Simulation summary

1. ZnMn2Te4 (Fd-3m): DFT (r2SCAN) total magnetic moment 8.00 μB/formula unit